Simulation summary

formula	symmetry	case	functional	remark	result
monoclinic AsSe2	C2	F_Se defect, site 4c at 0.17 0.79 0.85	r²SCAN+rVV10 with HSE06 band edges	further charges may be stable	transition level above valence band (+1/-1) 1.00 eV; transition level below conduction band (+1/-1) 0.76 eV
c-Si	-	S_Si-As_Si pair	HSE06	-	transition level above valence band (+1/0) 1.06 eV; transition level below conduction band (+1/0) 0.08 eV
monoclinic MgCa2Li4Si2N6	C2/m	Cu_Mg defect	r²SCAN with HSE06 band edges	-	transition level above valence band (+1/0) 1.19 eV; transition level below conduction band (+1/0) 3.40 eV; transition level above valence band (0/-1) 2.49 eV; transition level below conduction band (0/-1) 2.10 eV
2H-MoS2	-	V_S defect	DD-RSH-CAM	-	transition level above valence band (0/-1) 0.81 eV; transition level below conduction band (0/-1) 0.66 eV
monoclinic HgMgO2	C2/c	V_Hg defect	r²SCAN with HSE06 band edges	The perfect crystal gains by a distortion that a defect or a carrier set off in another calculation, so it is probably unstable at 0 K, and these numbers are for the undistorted form	transition level above valence band (-1/-2) 1.60 eV; transition level below conduction band (-1/-2) 1.70 eV
orthorhombic Cd4Te3S	Pmm2	H_i defect	DD-RSH-CAM	-	transition level above valence band (+1/-1) 1.50 eV; transition level below conduction band (+1/-1) 0.20 eV
β-Si3N4	P63/m	P on Si's site next to a vacancy of Si	HSE06	the host may rearrange around P_Si–v_Si(-1); the host may rearrange around P_Si–v_Si(-2); P_Si–v_Si can rearrange into a lower defect	transition level above valence band (-1/-2) 2.76 eV; transition level below conduction band (-1/-2) 3.01 eV
orthorhombic CaB4O7	Pmn21	H_i defect	DD-RSH-CAM	-	transition level above valence band (+1/-1) 6.33 eV; transition level below conduction band (+1/-1) 4.71 eV
tetragonal Cd3Mg2TeS4	I-4m2	V_Te defect	HSE06	-	transition level above valence band (+2/0) 0.61 eV; transition level below conduction band (+2/0) 1.16 eV; transition level above valence band (0/-1) 1.31 eV; transition level below conduction band (0/-1) 0.46 eV; transition level above valence band (-1/-2) 1.55 eV; transition level below conduction band (-1/-2) 0.22 eV
HgCd7Te8	F-43m	Te vacancy, site 16e at 0.87 0.87 0.87	DD-RSH-CAM	further charges may be stable	transition level above valence band (+2/0) 0.85 eV; transition level below conduction band (+2/0) 0.79 eV
rhombohedral InBiSe3	R3m	Mg_In defect	r²SCAN+rVV10 with HSE06 band edges	-	transition level above valence band (0/-1) 0.01 eV; transition level below conduction band (0/-1) 1.21 eV
glassy Ga40O60	-	Mg_i defect, mean over sites	r2SCAN	the same calculation in HSE06 failed its lab check; a learned potential made the glass	transition level above valence band (+2/0) 2.80 eV
beta-GeS2	P21/c	Al_Ge defect, site 4e at 0.17 0.69 0.78	HSE06	-	transition level above valence band (+1/0) 0.55 eV; transition level below conduction band (+1/0) 2.92 eV; transition level above valence band (0/-1) 0.60 eV; transition level below conduction band (0/-1) 2.87 eV
monoclinic ZnCdSe2	Cm	Cd_i defect	HSE06	further charges may be stable	transition level above valence band (+2/+1) 1.78 eV; transition level below conduction band (+2/+1) 0.07 eV; transition level above valence band (+1/0) 1.83 eV; transition level below conduction band (+1/0) 0.02 eV
zinc-blende BN	-	Si_B-C_N pair	r2SCAN	-	transition level above valence band (+1/0) -0.19 eV
Sc2CF2	P-3m1	Fe on Sc's site	r²SCAN+rVV10 with HSE06 band edges	further charges may be stable	transition level above valence band (+2/+1) 0.33 eV; transition level below conduction band (+2/+1) 1.52 eV; transition level above valence band (+1/0) 0.52 eV; transition level below conduction band (+1/0) 1.33 eV; transition level above valence band (0/-1) 1.12 eV; transition level below conduction band (0/-1) 0.73 eV
orthorhombic Mg2AsN3	Cmc21	Mo_As defect	r²SCAN with HSE06 band edges	-	transition level above valence band (+1/0) 2.37 eV; transition level below conduction band (+1/0) 1.73 eV; transition level above valence band (0/-1) 3.89 eV
4H-SiC	-	complex of a vacancy on the Si sublattice and a vanadium atom occupying a Si lattice site	r2SCAN	V_Si–v_Si(0) can rearrange into a lower defect; V_Si–v_Si can rearrange into a lower defect	transition level above valence band (0/-1) 1.16 eV
triclinic ZrHf3O8	P1	Hf_i defect	r²SCAN with HSE06 band edges	further charges may be stable	transition level above valence band (+4/+3) 4.02 eV; transition level below conduction band (+4/+3) 1.76 eV; transition level above valence band (+3/0) 4.21 eV; transition level below conduction band (+3/0) 1.57 eV
sillenite Bi12GeO20	-	V_Ge defect	r²SCAN with HSE06 band edges	-	transition level above valence band (+1/-4) 1.35 eV; transition level below conduction band (+1/-4) 2.27 eV
α-Mo3Bi2O12	-	O_i defect	HSE06	further charges may be stable	transition level above valence band (+2/0) 1.13 eV; transition level below conduction band (+2/0) 2.56 eV; transition level above valence band (0/-2) 2.02 eV; transition level below conduction band (0/-2) 1.66 eV
sphalerite ZnTe	-	P_Te-N_Te pair	r2SCAN	the host may rearrange around N_Te–P_Te(+2)	transition level above valence band (+2/-2) 0.08 eV
tetragonal ZnAgAsO4	I-4	N_O defect	r²SCAN with HSE06 band edges	-	transition level above valence band (0/-1) 1.72 eV; transition level below conduction band (0/-1) 1.08 eV
trigonal PbAs2O6	P-31m	C_O defect	r²SCAN with HSE06 band edges	further charges may be stable	transition level above valence band (+2/0) 1.65 eV; transition level below conduction band (+2/0) 2.21 eV; transition level above valence band (0/-2) 2.75 eV; transition level below conduction band (0/-2) 1.11 eV
BaPdS2	Cmcm	N on S's site	HSE06	further charges may be stable	transition level above valence band (+1/0) 0.71 eV; transition level below conduction band (+1/0) 0.48 eV
rhombohedral MgGeTe2	R-3m	Ge_i defect	HSE06	further charges may be stable	transition level above valence band (+2/+1) 0.63 eV; transition level below conduction band (+2/+1) 0.00 eV; transition level above valence band (+1/0) 0.63 eV; transition level below conduction band (+1/0) 0.00 eV
cubic Sc2O3	-	Zr_Sc-F_O pair	HSE06	-	transition level above valence band (+2/+1) 4.72 eV; transition level below conduction band (+2/+1) 0.98 eV; transition level above valence band (+1/0) 4.78 eV; transition level below conduction band (+1/0) 0.91 eV; transition level above valence band (0/-1) 5.50 eV; transition level below conduction band (0/-1) 0.20 eV
chalcopyrite CdGeAs2	-	Li_Cd defect	r²SCAN+rVV10 with HSE06 band edges	-	transition level above valence band (0/-1) 0.01 eV; transition level below conduction band (0/-1) 0.51 eV
tetragonal CaSrO2	I41/amd	O_i defect	r²SCAN with HSE06 band edges	-	transition level above valence band (0/-2) 3.13 eV; transition level below conduction band (0/-2) 1.89 eV
c-BAs	-	H_i defect	r2SCAN	-	transition level above valence band (+1/0) 0.33 eV; transition level above valence band (0/-1) 0.76 eV
trigonal Cd2Na14O9	P-3	Cl_O defect, site 1a at 0 0 0	r²SCAN with HSE06 band edges	-	transition level above valence band (+1/0) 2.79 eV; transition level below conduction band (+1/0) 0.09 eV
hexagonal GaS	P-6m2	V_S defect, site 2g at 0 0 0.35	r²SCAN+rVV10 with HSE06 band edges	-	transition level above valence band (0/-1) 1.67 eV; transition level below conduction band (0/-1) 0.73 eV; transition level above valence band (-1/-2) 2.15 eV; transition level below conduction band (-1/-2) 0.25 eV